| crystal | symmetry | method | result |
|---|---|---|---|
| Ti<sub>4</sub>SiN<sub>3</sub> | R-3m, No. 166 | vdW-DF3-opt2 | volume of the conventional unit cell (hexagonal axes) 263.3 Å³; number of formula units Z 3; volume per atom 10.97 Å³ |
| CaMgAgAuGa | C222<sub>1</sub>, No. 20 | r2SCAN+SOC | volume of the conventional unit cell (Z = 4) 424.9 Å³ |
| SrCa<sub>3</sub>Ag<sub>3</sub>Pd | Pmm2, No. 25 | GGA-PBEsol | volume of the conventional unit cell 194.9 Å³; number of atoms in the cell 8 |
| VAl<sub>4</sub> | Im-3m, No. 229 | GGA-PBEsol | volume of the conventional unit cell 196.4 Å³; number of atoms in the cell 10 |
| NiCoF<sub>2</sub>Cl<sub>2</sub> | Cmmm, No. 65 | MACE-MPA-0 (machine-learned potential) | volume of the conventional unit cell (Z = 2) 195.1 Å³ |
| ordered Sn<sub>0.5</sub>Si<sub>2.5</sub>N<sub>4</sub> | F-43m, No. 216 | AM05 | volume of the conventional unit cell 508.5 Å³; number of atoms in the cell 56 |
| RbSrIrCl6 | P312 | r2SCAN+rVV10 | volume of the conventional unit cell (9 atoms) 280.7 Å³ |
| MgSnSTe | P4/mmm, No. 123 | GGA-PBEsol | volume of the conventional unit cell 99.83 Å³; number of atoms in the cell 4; volume per atom 24.96 Å³ |
| Ba | Im-3m | PET-MAD-S 1.6 (machine-learned potential) | volume of the conventional unit cell (2 atoms) 126.0 Å³ |
| B<sub>6</sub>N<sub>5</sub>P | Cm, No. 8 | rev-vdW-DF2 | volume of the conventional unit cell (Z = 2) 260.1 Å³; volume per atom 10.84 Å³ |
| HfZr3N | Pm-3m | HSE | volume of the conventional unit cell (5 atoms) 93.46 Å³ |
| VO2(M1) | P21/c | r2SCAN+U | volume of the conventional unit cell (12 atoms) 118.6 Å³; volume per atom 9.880 Å³ |
| RbNa<sub>2</sub>TeF | P4/mmm, No. 123 | r²SCAN | volume of the conventional unit cell (5 atoms) 129.2 Å³; volume per atom 25.84 Å³ |
| KYCrO4 | Pbcm | PBE+U | volume of the conventional unit cell 376.0 Å³; number of formula units Z 4 |
| ZnCu2GeS3Te | Cm | GGA-PBEsol | volume of the conventional unit cell (16 atoms) 320.5 Å³ |
| Pd<sub>2</sub>Pt<sub>5</sub>P<sub>2</sub> | P-1, No. 2 | r²SCAN | volume of the conventional unit cell 137.0 Å³; number of atoms in the cell 9 |